First-principles data

- CsGaH4 (F-43m): r2SCAN, static, by perturbation theory powder-averaged static d 0.33 pm/V, largest static d for like polarisations 0.44 pm/V
- hexagonal B2Ba3O12Ti3 (P-62m): r2SCAN, static, by perturbation theory powder-averaged static d 1.46 pm/V, largest static d for like polarisations 2.12 pm/V
- rhombohedral magnesium zirconium trioxide (R3c): r2SCAN, static, by perturbation theory powder-averaged static d 3.54 pm/V, largest static d for like polarisations 7.91 pm/V
- trigonal phosphoryl nitride (P32): r2SCAN, static, by perturbation theory powder-averaged static d 1.57 pm/V, largest static d for like polarisations 2.09 pm/V